DFT results

compound & symmetry & system & observed & functional & result \\
\hline
orthorhombic Zn2BaP2 & Pnma & temperature: 300 & - & self-consistent phonons (a learned potential corrected by r²SCAN, on DFT's structure as the potential relaxed it when warm) & vibrational entropy at 300 K by SCPH in a potential corrected to r2SCAN 167.5 J/(mol K); lowest temperature of dynamical stability from SCPH with an r2SCAN-corrected MLIP 0.0 K \\
tetragonal Mo2HfO8 & P4/nnc & temperature: 300 & - & self-consistent phonons (a learned potential corrected by r²SCAN, on DFT's structure as the potential relaxed it when warm) & vibrational entropy at 300 K by SCPH in a potential corrected to r2SCAN 212 J/(mol K); lowest temperature of dynamical stability from SCPH with an r2SCAN-corrected MLIP 0.0 K; anharmonicity score at 300 K for classical nuclei from SCPH with an r²SCAN-corrected ML potential 0.18 \\
trigonal Ca2OF2 & P-3m1 & temperature: 300 & - & self-consistent phonons (a learned potential corrected by r²SCAN, on DFT's structure as the potential relaxed it when warm) & vibrational entropy at 300 K by SCPH in a potential corrected to r2SCAN 111.0 J/(mol K); lowest temperature of dynamical stability from SCPH with an r2SCAN-corrected MLIP 0.0 K \\
rock salt AgCl & - & temperature: 300 & standard entropy 22.97 cal/(mol K) (298 K, low-temperature calorimetry) & self-consistent phonons (a learned potential corrected by r²SCAN+rVV10, on DFT's structure as the potential relaxed it when warm) & vibrational entropy at 300 K by SCPH in a potential corrected to r2SCAN 92.4 J/(mol K); lowest temperature of dynamical stability from SCPH with an r2SCAN-corrected MLIP 0.0 K \\